First-principles data

crystal	symmetry	system	theory	remark	result
trigonal AgScSe2	P-3m1, trigonal	+1.5% biaxial strain in the (10-10) plane	DFT (PBEsol)	doubtful	electron effective mass 0.39 electron masses
orthorhombic AlAuGa2La	Imm2, orthorhombic	-	r2SCAN meta-GGA	-	field gradient Vzz (La) 6.84 ×10²¹ V/m²; field gradient's asymmetry (La) 0.08; quadrupole coupling size (La) 34.1 MHz; highest NQR line (La) 7.29 MHz; field gradient Vzz (Al) 2.62 ×10²¹ V/m²; field gradient's asymmetry (Al) 0.68
monoclinic Cu3O12Ta2Ti2	C2/m, monoclinic	-	r²SCAN+U	-	mean Bader charge (Cu) 1.24 e; mean Bader charge (Ti) 2.43 e; mean Bader charge (Ta) 3.05 e; mean Bader charge (O) -1.22 e
FeSO4	Pnma	-	HSE06 hybrid DFT	-	theoretical least direct gap 4.25 eV
trigonal Bi2Pb2Se5	P-3m1, trigonal	-	r²SCAN+rVV10	-	rms displacement along one axis at 0 K (Pb) 0.039 Å; rms displacement along one axis at 0 K (Bi) 0.038 Å; rms displacement along one axis at 0 K (Se) 0.045 Å
monoclinic GaInO5Zn2	Cm, monoclinic	-	r2SCAN meta-GGA	-	electron density of states mass 0.24 m_e; effective density of conduction states at 300 K 2.9e+18 per cm³; distance to the next conduction band 0.48 eV; hole mass 47 m_e; hole density of states mass 14 m_e; effective density of valence states at 300 K 1.3e+21 per cm³
rhombohedral AsH3K3Na3Sb2	R3, rhombohedral	-	DFT (PBEsol)	-	bulk modulus 16 GPa
monoclinic CrMn5O8	C2/m, monoclinic	-	r²SCAN+U shifted to the HSE06 gap	-	theoretical onset above band gap 0.21 eV; onset of direct absorption at 10 per μm 3.36 eV; direct absorption at 589 nm 0.00 per μm; efficiency of an ideal solar cell 0.5 μm thick by direct absorption 8.5 %
Ti4C2BiS	P-6m2	-	r2SCAN meta-GGA	-	field gradient Vzz (S) 1.63 ×10²¹ V/m²; field gradient's asymmetry (S) 0.00; quadrupole coupling size (S) 2.73 MHz; highest NQR line (S) 1.37 MHz
tetragonal F4KPu	P4/mmm, tetragonal	-	r²SCAN+U	-	nearest neighbours (Pu–F) 2.40 Å; nearest neighbours (K–F) 2.67 Å
cubic AuLaSn	F-43m, cubic	temperature: 300	HSE06 hybrid DFT	-	lattice thermal conductivity along c at 300 K by the Boltzmann equation in HSE06 3.06 W/(m K)
monoclinic AuNiSn6	C2/m, monoclinic	-	r2SCAN meta-GGA	-	density of states within about 0.4 eV of the Fermi level 0.477 states/eV per atom
interface between TaB2 and InAs(100)	-	-	r²SCAN with HSE06 band edges	this method failed a lab check: a barrier's change between two contacts on one III–V crystal; this method failed a lab check: a barrier's change between two nitrides or other such compounds on Si or Ge	electron barrier -0.41 eV; hole barrier 0.66 eV
tetragonal CoLuMnSi2	P4/nmm, tetragonal	-	DFT (PBEsol)	-	formation energy -0.76 eV per atom
a-Ta–O (28.6 at.% Ta and 71.4 at.% O)	-	O-site Br	HSE06 hybrid DFT	this method missed its lab check; a learned potential made the glass	standard deviation over sites of the vertical level above valence band (charge 0 to +1) 0.40 eV
TiMo4Al	C2/m	-0.75% uniaxial strain along [001]	DFT (PBEsol)	-	volume 15.2 Å³ per atom
monoclinic Ni2Y2Zn	C2/c, monoclinic	-	r2SCAN meta-GGA	-	permittivity at 633 nm (ε1) -4.2; permittivity at 633 nm (ε2) 19
inverse Heusler CoFe2Ga	-	-	r2SCAN meta-GGA	metallic, and in good metals electrons carry most of the heat	bulk over shear modulus 2.97; longitudinal sound speed 5.42 km/s; transverse sound speed 2.62 km/s; mean sound speed 2.94 km/s; Debye temperature 385 K; minimum lattice thermal conductivity 1.1 W/(m K)
rhombohedral Ca3GeN3	R-3, rhombohedral	-	r2SCAN meta-GGA	-	formation energy -0.99 eV per atom
tetragonal NaPPtS4	I4/mcm, tetragonal	-	HSE06 hybrid DFT	-	bulk modulus 22 GPa
gamma-magnesium orthogermanate	-	Li at an interstitial site	r²SCAN, against HSE06's band edges	-	defect's donor level, below the conduction-band bottom 0.72 eV; defect's deepest level, from the nearer band edge 0.72 eV
LiN3	C2/m	-	B3LYP	-	theoretical least direct gap 5.91 eV
BeMg3S2Se2	R3m	-1.5% biaxial strain in the (10-10) plane	TASK	-	electron effective mass 0.43 electron masses
Pb3Se2Br2	C2/m	-	r²SCAN+rVV10	-	hole mass (along b) 0.21 m_e; hole mass (at 8° from the normal to the bc plane) 1.1 m_e; hole mass (at 8° from c) 2.9 m_e